DFT results

| Crystal | Symmetry | Theory | Result |
|---|---|---|---|
| monoclinic LaSmSiO5 | C2/c | DFT-r2SCAN | volume of the unit cell 895.4 Å³; number of formula units Z 8 |
| InB6N4P3 | Imm2 | PET-OMat-S (machine-learned potential) | volume of the conventional unit cell (Z = 2) 266.9 Å³ |